DFT results

Mg₃(BO₃)F₃ [P6₃/m, No. 176], p-type conduction | r2SCAN with spin–orbit coupling (remark: The holes are so heavy that they may hop rather than move in bands, which the calculation assumes) | Seebeck coefficient at 600 K and a carrier concentration of 1e+18 cm⁻³ 921 μV K⁻¹ | Seebeck coefficient at 600 K and a carrier concentration of 1e+19 cm⁻³ 723 μV K⁻¹ | Seebeck coefficient at 600 K and a carrier concentration of 1e+20 cm⁻³ 525 μV K⁻¹ | Seebeck coefficient at 600 K and a carrier concentration of 1e+21 cm⁻³ 326 μV K⁻¹
CrB-type VB [Cmcm, No. 63], p-type conduction | r2SCAN with spin–orbit coupling (remark: The undoped crystal's own electrons and holes change the coefficient by 10 μV/K or more up to 10²¹ per cm³ at 300 K, up to 10²¹ at 600 K and up to 10²¹ at 900 K, and the second set's often at heavier doping and lower temperature too. Those values, of which some even have their sign reversed, hang on the overlap, and on giving electrons and holes the same relaxation time. r2SCAN can close a real gap. HSE06 gives these bands no gap) | Seebeck coefficient at 600 K and a carrier concentration of 1e+18 cm⁻³ -31 μV K⁻¹ | Seebeck coefficient at 600 K and a carrier concentration of 1e+19 cm⁻³ -31 μV K⁻¹ | Seebeck coefficient at 600 K and a carrier concentration of 1e+20 cm⁻³ -32 μV K⁻¹ | Seebeck coefficient at 600 K and a carrier concentration of 1e+21 cm⁻³ -33 μV K⁻¹
BaBiSe2F [P4/nmm], holes | HSE06 with spin–orbit coupling | Seebeck coefficient at 600 K and a carrier concentration of 1e+18 cm⁻³ 103 μV K⁻¹ | Seebeck coefficient at 600 K and a carrier concentration of 1e+19 cm⁻³ 390 μV K⁻¹ | Seebeck coefficient at 600 K and a carrier concentration of 1e+20 cm⁻³ 207 μV K⁻¹ | Seebeck coefficient at 600 K and a carrier concentration of 1e+21 cm⁻³ 77 μV K⁻¹
InS [P-6m2, No. 187], electrons in the conduction band | HSE06 with spin–orbit coupling | Seebeck coefficient at 600 K and a carrier concentration of 1e+18 cm⁻³ -370 μV K⁻¹ | Seebeck coefficient at 600 K and a carrier concentration of 1e+19 cm⁻³ -184 μV K⁻¹ | Seebeck coefficient at 600 K and a carrier concentration of 1e+20 cm⁻³ -64 μV K⁻¹
SrLaAgSeS₂ [Cmcm, No. 63], electrons in the conduction band | HSE06 with spin–orbit coupling | Seebeck coefficient at 600 K and a carrier concentration of 1e+18 cm⁻³ -586 μV K⁻¹ | Seebeck coefficient at 600 K and a carrier concentration of 1e+19 cm⁻³ -389 μV K⁻¹ | Seebeck coefficient at 600 K and a carrier concentration of 1e+20 cm⁻³ -199 μV K⁻¹ | Seebeck coefficient at 600 K and a carrier concentration of 1e+21 cm⁻³ -64 μV K⁻¹
CuC2N3 [Cmcm], electrons | r2SCAN with spin–orbit coupling | Seebeck coefficient at 600 K and a carrier concentration of 1e+18 cm⁻³ -550 μV K⁻¹ | Seebeck coefficient at 600 K and a carrier concentration of 1e+19 cm⁻³ -353 μV K⁻¹ | Seebeck coefficient at 600 K and a carrier concentration of 1e+20 cm⁻³ -170 μV K⁻¹ | Seebeck coefficient at 600 K and a carrier concentration of 1e+21 cm⁻³ -61 μV K⁻¹
Li2SnF6 [P42/mnm], holes | HSE06 with spin–orbit coupling | Seebeck coefficient at 600 K and a carrier concentration of 1e+18 cm⁻³ 745 μV K⁻¹ | Seebeck coefficient at 600 K and a carrier concentration of 1e+19 cm⁻³ 547 μV K⁻¹ | Seebeck coefficient at 600 K and a carrier concentration of 1e+20 cm⁻³ 351 μV K⁻¹ | Seebeck coefficient at 600 K and a carrier concentration of 1e+21 cm⁻³ 170 μV K⁻¹
anatase TiO₂, p-type conduction | r2SCAN with spin–orbit coupling | Seebeck coefficient at 600 K and a carrier concentration of 1e+18 cm⁻³ 786 μV K⁻¹ | Seebeck coefficient at 600 K and a carrier concentration of 1e+19 cm⁻³ 588 μV K⁻¹ | Seebeck coefficient at 600 K and a carrier concentration of 1e+20 cm⁻³ 391 μV K⁻¹ | Seebeck coefficient at 600 K and a carrier concentration of 1e+21 cm⁻³ 208 μV K⁻¹
CaBiO(CO₃)F [Pcca, No. 54], p-type conduction | HSE06 with spin–orbit coupling (remark: The holes are so heavy that they may hop rather than move in bands, which the calculation assumes) | Seebeck coefficient at 600 K and a carrier concentration of 1e+18 cm⁻³ 836 μV K⁻¹ | Seebeck coefficient at 600 K and a carrier concentration of 1e+19 cm⁻³ 637 μV K⁻¹ | Seebeck coefficient at 600 K and a carrier concentration of 1e+20 cm⁻³ 439 μV K⁻¹ | Seebeck coefficient at 600 K and a carrier concentration of 1e+21 cm⁻³ 238 μV K⁻¹
SrAl₂H₂ [P-3m1, No. 164], p-type conduction | HSE06 with spin–orbit coupling | Seebeck coefficient at 600 K and a carrier concentration of 1e+18 cm⁻³ -32 μV K⁻¹ | Seebeck coefficient at 600 K and a carrier concentration of 1e+19 cm⁻³ -29 μV K⁻¹ | Seebeck coefficient at 600 K and a carrier concentration of 1e+20 cm⁻³ 4 μV K⁻¹ | Seebeck coefficient at 600 K and a carrier concentration of 1e+21 cm⁻³ 33 μV K⁻¹
SrLa₂O₄ [Cmcm, No. 63], p-type conduction | HSE06 with spin–orbit coupling | Seebeck coefficient at 600 K and a carrier concentration of 1e+18 cm⁻³ 795 μV K⁻¹ | Seebeck coefficient at 600 K and a carrier concentration of 1e+19 cm⁻³ 597 μV K⁻¹ | Seebeck coefficient at 600 K and a carrier concentration of 1e+20 cm⁻³ 398 μV K⁻¹ | Seebeck coefficient at 600 K and a carrier concentration of 1e+21 cm⁻³ 200 μV K⁻¹
SrYSi4N7 [P63mc], holes | HSE06 with spin–orbit coupling | Seebeck coefficient at 600 K and a carrier concentration of 1e+18 cm⁻³ 744 μV K⁻¹ | Seebeck coefficient at 600 K and a carrier concentration of 1e+19 cm⁻³ 545 μV K⁻¹ | Seebeck coefficient at 600 K and a carrier concentration of 1e+20 cm⁻³ 347 μV K⁻¹ | Seebeck coefficient at 600 K and a carrier concentration of 1e+21 cm⁻³ 151 μV K⁻¹
BiIrSe [P213], holes | r2SCAN with spin–orbit coupling (remark: The undoped crystal's own electrons and holes change the coefficient by 10 μV/K or more up to 10¹⁸ per cm³ at 600 K and up to 10¹⁹ at 900 K, and the second set's often at heavier doping and lower temperature too. Those values hang on the gap, and on giving electrons and holes the same relaxation time. r2SCAN usually makes a gap too narrow. HSE06 gives these bands a gap of 1.00 eV) | Seebeck coefficient at 600 K and a carrier concentration of 1e+18 cm⁻³ 552 μV K⁻¹ | Seebeck coefficient at 600 K and a carrier concentration of 1e+19 cm⁻³ 427 μV K⁻¹ | Seebeck coefficient at 600 K and a carrier concentration of 1e+20 cm⁻³ 236 μV K⁻¹ | Seebeck coefficient at 600 K and a carrier concentration of 1e+21 cm⁻³ 80 μV K⁻¹
orthorhombic Ta₃N₅, p-type conduction | HSE06 with spin–orbit coupling | Seebeck coefficient at 600 K and a carrier concentration of 1e+18 cm⁻³ 628 μV K⁻¹ | Seebeck coefficient at 600 K and a carrier concentration of 1e+19 cm⁻³ 430 μV K⁻¹ | Seebeck coefficient at 600 K and a carrier concentration of 1e+20 cm⁻³ 238 μV K⁻¹ | Seebeck coefficient at 600 K and a carrier concentration of 1e+21 cm⁻³ 75 μV K⁻¹
ordered Ba₀.₅Ca₀.₅Ga₂O₄ [Imm2, No. 44], p-type conduction | HSE06 with spin–orbit coupling | Seebeck coefficient at 600 K and a carrier concentration of 1e+18 cm⁻³ 773 μV K⁻¹ | Seebeck coefficient at 600 K and a carrier concentration of 1e+19 cm⁻³ 574 μV K⁻¹ | Seebeck coefficient at 600 K and a carrier concentration of 1e+20 cm⁻³ 378 μV K⁻¹ | Seebeck coefficient at 600 K and a carrier concentration of 1e+21 cm⁻³ 191 μV K⁻¹
CaZrN₂ [R-3m, No. 166], electrons in the conduction band | r2SCAN with spin–orbit coupling (remark: The undoped crystal's own electrons and holes change the coefficient by 10 μV/K or more up to 10¹⁸ per cm³ at 900 K, and the second set's often at heavier doping and lower temperature too. Those values hang on the gap, and on giving electrons and holes the same relaxation time. r2SCAN usually makes a gap too narrow. HSE06 gives these bands a gap of 1.38 eV) | Seebeck coefficient at 600 K and a carrier concentration of 1e+18 cm⁻³ -563 μV K⁻¹ | Seebeck coefficient at 600 K and a carrier concentration of 1e+19 cm⁻³ -366 μV K⁻¹ | Seebeck coefficient at 600 K and a carrier concentration of 1e+20 cm⁻³ -180 μV K⁻¹ | Seebeck coefficient at 600 K and a carrier concentration of 1e+21 cm⁻³ -55 μV K⁻¹
C₃H₄AgN₃ [Pna2₁, No. 33], p-type conduction | r2SCAN with spin–orbit coupling | Seebeck coefficient at 600 K and a carrier concentration of 1e+18 cm⁻³ 765 μV K⁻¹ | Seebeck coefficient at 600 K and a carrier concentration of 1e+19 cm⁻³ 567 μV K⁻¹ | Seebeck coefficient at 600 K and a carrier concentration of 1e+20 cm⁻³ 368 μV K⁻¹ | Seebeck coefficient at 600 K and a carrier concentration of 1e+21 cm⁻³ 167 μV K⁻¹
ScNbO₄ [C2/m, No. 12], electrons in the conduction band | HSE06 with spin–orbit coupling | Seebeck coefficient at 600 K and a carrier concentration of 1e+18 cm⁻³ -602 μV K⁻¹ | Seebeck coefficient at 600 K and a carrier concentration of 1e+19 cm⁻³ -405 μV K⁻¹ | Seebeck coefficient at 600 K and a carrier concentration of 1e+20 cm⁻³ -215 μV K⁻¹ | Seebeck coefficient at 600 K and a carrier concentration of 1e+21 cm⁻³ -70 μV K⁻¹
aluminate sodalite Cd₄Al₆O₁₂Te, p-type conduction | r2SCAN with spin–orbit coupling (remark: The holes are so heavy that they may hop rather than move in bands, which the calculation assumes) | Seebeck coefficient at 600 K and a carrier concentration of 1e+18 cm⁻³ 806 μV K⁻¹ | Seebeck coefficient at 600 K and a carrier concentration of 1e+19 cm⁻³ 607 μV K⁻¹ | Seebeck coefficient at 600 K and a carrier concentration of 1e+20 cm⁻³ 408 μV K⁻¹ | Seebeck coefficient at 600 K and a carrier concentration of 1e+21 cm⁻³ 204 μV K⁻¹
Ba₂CaGa₂P₄ [C2/m, No. 12], electrons in the conduction band | r2SCAN with spin–orbit coupling (remark: The undoped crystal's own electrons and holes change the coefficient by 10 μV/K or more up to 10¹⁸ per cm³ at 600 K and up to 10¹⁹ at 900 K, and the second set's often at heavier doping and lower temperature too. Those values hang on the gap, and on giving electrons and holes the same relaxation time. r2SCAN usually makes a gap too narrow. HSE06 gives these bands a gap of 0.86 eV) | Seebeck coefficient at 600 K and a carrier concentration of 1e+18 cm⁻³ -345 μV K⁻¹ | Seebeck coefficient at 600 K and a carrier concentration of 1e+19 cm⁻³ -355 μV K⁻¹ | Seebeck coefficient at 600 K and a carrier concentration of 1e+20 cm⁻³ -183 μV K⁻¹ | Seebeck coefficient at 600 K and a carrier concentration of 1e+21 cm⁻³ -29 μV K⁻¹
BiInTa₂O₈ [P-1, No. 2], electrons in the conduction band | r2SCAN with spin–orbit coupling | Seebeck coefficient at 600 K and a carrier concentration of 1e+18 cm⁻³ -744 μV K⁻¹ | Seebeck coefficient at 600 K and a carrier concentration of 1e+19 cm⁻³ -546 μV K⁻¹ | Seebeck coefficient at 600 K and a carrier concentration of 1e+20 cm⁻³ -348 μV K⁻¹ | Seebeck coefficient at 600 K and a carrier concentration of 1e+21 cm⁻³ -148 μV K⁻¹
Sr₄AsNTe [Cmcm, No. 63], electrons in the conduction band | HSE06 with spin–orbit coupling | Seebeck coefficient at 600 K and a carrier concentration of 1e+18 cm⁻³ -457 μV K⁻¹ | Seebeck coefficient at 600 K and a carrier concentration of 1e+19 cm⁻³ -264 μV K⁻¹ | Seebeck coefficient at 600 K and a carrier concentration of 1e+20 cm⁻³ -99 μV K⁻¹
SrNb₂V₂O₁₁ [Cm, No. 8], p-type conduction | r2SCAN with spin–orbit coupling | Seebeck coefficient at 600 K and a carrier concentration of 1e+18 cm⁻³ 767 μV K⁻¹ | Seebeck coefficient at 600 K and a carrier concentration of 1e+19 cm⁻³ 568 μV K⁻¹ | Seebeck coefficient at 600 K and a carrier concentration of 1e+20 cm⁻³ 372 μV K⁻¹ | Seebeck coefficient at 600 K and a carrier concentration of 1e+21 cm⁻³ 190 μV K⁻¹
In₂Te₃ [Imm2, No. 44], electrons in the conduction band | r2SCAN with spin–orbit coupling (remark: The undoped crystal's own electrons and holes change the coefficient by 10 μV/K or more up to 10¹⁹ per cm³ at 900 K, and the second set's often at heavier doping and lower temperature too. Those values hang on the gap, and on giving electrons and holes the same relaxation time. r2SCAN usually makes a gap too narrow. HSE06 gives these bands a gap of 0.86 eV) | Seebeck coefficient at 600 K and a carrier concentration of 1e+18 cm⁻³ -394 μV K⁻¹ | Seebeck coefficient at 600 K and a carrier concentration of 1e+19 cm⁻³ -246 μV K⁻¹ | Seebeck coefficient at 600 K and a carrier concentration of 1e+20 cm⁻³ -174 μV K⁻¹ | Seebeck coefficient at 600 K and a carrier concentration of 1e+21 cm⁻³ -79 μV K⁻¹